We ran r2SCAN on Cu3Zr2Sc (space group P4/mmm) and found that its unit cell volume (6 atoms) is 103.3 Å³.
When TiAlCaLaO6 (space group F-43m) is calculated with LDA, the unit cell volume is 429.5 Å³, the number of atoms in the cell is 40 and the volume per atom is 10.74 Å³.
When Zr3TiO8 (space group Cmmm) is calculated with MACE-MPA-0 (machine-learned potential), the cell volume V is 303.6 Å³ and the number of formula units Z is 2.
We ran PET-OMat-S (machine-learned potential) on Ag4Sb4Se7S (space group R3m) and found that its cell volume (hexagonal axes) is 1146 Å³, its number of atoms in the cell is 48 and its volume per atom is 23.87 Å³.
When TaMg2N3 (space group C2/c) is calculated with r2SCAN, the cell volume V is 293.8 Å³ and the number of atoms in the cell is 24.
When cubic strontium chloride is calculated with revPBE, the conventional cell volume (12 atoms) is 365.0 Å³.
We ran r2SCAN on IrRhMoNb (space group Pmmm) and found that its cell volume V (Z = 1) is 60.56 Å³.
When Al2Ir3Mo (space group P4/mmm) is calculated with r2SCAN, the unit cell volume is 83.10 Å³, the number of formula units Z is 1 and the volume per atom is 13.85 Å³.
We ran LDA on AlGaCa2 (space group Cmcm) and found that its volume of the unit cell is 368.0 Å³ and its number of atoms in the cell is 16.
We ran PBEsol on InMgAc2 (space group Fm-3m) and found that its cell volume is 527.7 Å³ and its number of formula units Z is 4.
When Ni8PtMn3 (space group C2/m) is calculated with PBEsol, the cell volume V (24 atoms) is 269.9 Å³.
When GaCaGe (space group P63/mmc) is calculated with r2SCAN, the volume of the unit cell (12 atoms) is 265.8 Å³.
When InAl3P4 (space group P-4m2) is calculated with PBEsol, the volume of the unit cell is 172.7 Å³ and the number of formula units Z is 1.
When AsP (space group Cmc21) is calculated with LDA, the unit cell volume (8 atoms) is 154.6 Å³.
When A15 tantalum is calculated with PET-MAD-S 1.6 (machine-learned potential), the volume of the conventional unit cell is 147.2 Å³, the number of atoms in the cell is 8 and the volume per atom is 18.40 Å³.
We ran r2SCAN on ZnCd2Mg2Se5 (space group I-4m2) and found that its unit-cell volume (20 atoms) is 530.9 Å³.